DFT results

* MgFe4Rh5 (space group P4/mmm): r2SCAN+SOC spin magnetization 1.54 T
* ScZnAl (space group Immm): r²SCAN ε2^inter(3 eV) 11, ε2^inter(5 eV) 11
* Li2IrBr2Cl4 (space group P-1): r2SCAN+D3(BJ) a-axis length 6.198 Å, unit-cell parameter b 6.282 Å, unit-cell parameter c 6.681 Å, ρ_calc 4.368 g/cm^3, mean nearest-neighbor separation 2.393 Å, min. Br–1NN distance 2.457 Å
* sodium magnesium arsenide (NaMgAs) (space group P4/nmm), electron transport: r2SCAN+SOC maximum S²σ/τ at room temperature 7.1 ×10¹⁰ W/(m K² s), maximum S²σ/τ at 600 K 24 ×10¹⁰ W/(m K² s), maximum S²σ/τ at 900 K 47 ×10¹⁰ W/(m K² s)
* SrCaMg intermetallic (space group I4mm): r²SCAN (remark: metallic, and in good metals electrons carry most of the heat) bulk modulus divided by modulus of rigidity 1.69, P-wave velocity VP 3.99 km s⁻¹, transverse sound velocity 2.30 km s⁻¹, average sound speed v_avg 2.55 km s⁻¹, Debye temperature TD 223 K, amorphous limit of the lattice thermal conductivity 0.41 W m⁻¹ K⁻¹
* karrooite (MgO5Ti2) (space group Cmcm): r²SCAN first moment of the normalized magnesium partial phonon density of states 329 cm-1, first moment of the normalized titanium partial phonon density of states 320 cm-1, first moment of the normalized oxygen partial phonon density of states 446 cm-1
* Ca2MnI6, Te substituting for I in a sheet, 1 in 24: HSEsol electron affinity 5.4 eV
* NaCa2IO6 (space group P21/c): r²SCAN dω/dP of the highest-frequency phonon 5.6 cm-1/GPa, −d ln ω_max/d ln V 0.69, minimum phonon Gruneisen parameter with a low-frequency cutoff of 50 cm-1 0.4, elastic bulk modulus 88 GPa